Calculated properties

| Crystal | Symmetry | Functional | Result |
|---|---|---|---|
| DyPdGa | Pnma | r2SCAN | unit cell volume (Z = 4) 232.6 Å³ |
| Zr3Al3C5 | P63/mmc | r2SCAN | volume of the conventional unit cell 268.4 Å³; number of formula units Z 2 |
| Y3Pd2Cu4 | C2/m | r2SCAN | unit cell volume 339.1 Å³; number of formula units Z 2; volume per atom 18.84 Å³ |
| RbAg(HF2)2 | I222 | r2SCAN | unit cell volume (16 atoms) 224.2 Å³ |